monoclinic HfO2 (P21/c) by r²SCAN -> rms displacement along one axis (O, 0 K) 5.2 pm, rms displacement along one axis (O, 300 K) 7.0 pm, rms displacement along one axis (Hf, 0 K) 2.6 pm, rms displacement along one axis (Hf, 300 K) 5.3 pm
chalcopyrite silver gallium disulfide by r²SCAN -> rms displacement along one axis (S, 0 K) 5.2 pm, rms displacement along one axis (S, 300 K) 11.3 pm, rms displacement along one axis (Ga, 0 K) 4.4 pm, rms displacement along one axis (Ga, 300 K) 10.4 pm, rms displacement along one axis (Ag, 0 K) 5.5 pm, rms displacement along one axis (Ag, 300 K) 17.1 pm
Cu1 Ga1 Mg2 Se4 (I-42m) by r²SCAN -> rms displacement along one axis (Se, 0 K) 4.4 pm, rms displacement along one axis (Se, 300 K) 10.4 pm
monoclinic lithium metastannate (C2/c) by r²SCAN -> rms displacement along one axis (Li, 0 K) 9.8 pm, rms displacement along one axis (Li, 300 K) 15.2 pm, rms displacement along one axis (O, 0 K) 5.5 pm, rms displacement along one axis (O, 300 K) 8.3 pm, rms displacement along one axis (Sn, 0 K) 3.2 pm, rms displacement along one axis (Sn, 300 K) 6.8 pm